DFT results

MgYCsSe3 in Cmcm was studied in r²SCAN, where its unit cell volume equals 765.0 Å³, its number of atoms in the cell equals 24 and its volume per atom equals 31.87 Å³. Within HSE, NpI3 in P63/m (remark: not the ground state) is found to have a unit cell volume (8 atoms) of 308.4 Å³ and a volume per atom of 38.55 Å³. gamma-TiAl in P4/mmm was studied in revPBE, where its unit cell volume (Z = 1) equals 33.06 Å³. Al3Mn4Ti2 in P-3m1 was studied in r²SCAN, where its unit cell volume (Z = 1) equals 127.8 Å³ and its volume per atom equals 14.20 Å³. Within rev-vdW-DF2, Hg4Se3S in P-1 is found to have a unit cell volume of 426.5 Å³ and a number of atoms in the cell of 16. Within HSE12, rock-salt YN in Fm-3m is found to have a unit cell volume of 116.0 Å³ and a number of formula units Z of 4. Within B3LYP, cubic Laves phase Al2Gd is found to have a unit cell volume of 506.2 Å³, a number of formula units Z of 8 and a volume per atom of 21.09 Å³. AlZnMgAgTe4 in Pc was studied in r2SCAN+rVV10, where its unit cell volume (Z = 2) equals 488.0 Å³. Within GGA-PBEsol, Ta7V6 in R-3m is found to have a unit cell volume (hexagonal axes, Z = 3) of 611.1 Å³. Within PET-OMat-S (machine-learned potential), Sc2Pd2Ge3 in Cmcm is found to have a unit cell volume (Z = 4) of 502.7 Å³. SbTeBr in P3m1 was studied in r2SCAN+D3(BJ), where its unit cell volume equals 99.51 Å³, its number of atoms in the cell equals 3 and its volume per atom equals 33.17 Å³. Mn4O7F in P21 was studied in r2SCAN+U, where its unit cell volume (24 atoms) equals 230.4 Å³. In3Cu4Ni in P3m1 was studied in MACE-MPA-0 (machine-learned potential) (remark: doubtful: it relaxed to a cell whose proportions differ from the given one's by over 8%), where its unit cell volume equals 137.6 Å³ and its number of atoms in the cell equals 8. orthorhombic CrB was studied in r2SCAN+rVV10, where its unit cell volume equals 65.36 Å³, its number of atoms in the cell equals 8 and its volume per atom equals 8.171 Å³. Within PET-MAD-S 1.6 (machine-learned potential), Pt3Zr2 in Cmcm is found to have a unit cell volume (20 atoms) of 361.8 Å³. Within HSE06+D3, BiSe2 in C2/m is found to have a unit cell volume (Z = 8) of 669.5 Å³ and a volume per atom of 27.90 Å³. alpha-cristobalite SiO2 in P41212 was studied in Vashishta (force field), where its unit cell volume (12 atoms) equals 162.5 Å³ and its volume per atom equals 13.54 Å³. InAgCuY in F-43m was studied in r²SCAN, where its unit cell volume (Z = 4) equals 313.0 Å³. Ho2PbS4 in Pnma was studied in r²SCAN, where its unit cell volume equals 682.4 Å³, its number of formula units Z equals 4 and its volume per atom equals 24.37 Å³. Within r²SCAN, AuPtNb2 in Cmmm is found to have a unit cell volume of 133.7 Å³ and a number of atoms in the cell of 8. LaAuIn in P-62m was studied in GGA-PBE, where its unit cell volume equals 232.9 Å³, its number of atoms in the cell equals 9 and its volume per atom equals 25.88 Å³. CrInS3 in Cmc21 was studied in r2SCAN+rVV10, where its unit cell volume (Z = 4) equals 410.4 Å³. Within r²SCAN, Sr2Cu2Se in R-3m is found to have a unit cell volume (hexagonal axes, Z = 3) of 383.7 Å³ and a volume per atom of 25.58 Å³. Within r2SCANh, SmTiO2N in Pc is found to have a unit cell volume of 235.2 Å³ and a number of atoms in the cell of 20.